DFT results

* Lu4Zr3O12 in P1: DFT-r2SCAN (remark: signs depend on the cell's orientation) electro-optic tensor element r33 -0.63 pm/V, electro-optic tensor element r32 0.62 pm/V, electro-optic tensor element r51 -0.61 pm/V, electro-optic tensor element r22 -0.42 pm/V, electro-optic tensor element r43 -0.19 pm/V, electro-optic tensor element r52 -0.17 pm/V
* AsP2O7 in P1, triclinic: DFT-r2SCAN (remark: signs depend on the cell's orientation) electro-optic tensor element r11 7.70 pm/V, electro-optic tensor element r31 7.58 pm/V, electro-optic tensor element r53 4.58 pm/V, electro-optic tensor element r21 4.40 pm/V, electro-optic tensor element r43 3.42 pm/V, electro-optic tensor element r33 3.27 pm/V
* ordered Mg0.5Hg0.5S in I-42d, tetragonal: DFT-r2SCAN (remark: signs depend on the cell's orientation) electro-optic tensor element r63 -9.20 pm/V, electro-optic tensor element r41 -5.79 pm/V
* Sr5(BO3)3Cl in C2221, orthorhombic: DFT-r2SCAN (remark: signs depend on the cell's orientation) electro-optic tensor element r41 0.26 pm/V, electro-optic tensor element r52 0.15 pm/V, electro-optic tensor element r63 0.08 pm/V